TlNF (space group #14) was studied in r²SCAN+rVV10, where its m*e (∥ layers) equals 1.3 m0, its m*_DOS (electrons) equals 2.1 m0, its conduction-band effective DOS at 300 K equals 7.7e+19 cm^-3, its ΔE to next CB equals 0.00 eV, its mh* equals 2.8 m0 and its in-plane hole effective mass equals 2.0 m0.

Within DFT-HSE06, Ho2O2S (space group P-3m1) (remark: 4f levels left out) is found to have a theoretical band gap of 4.1 eV.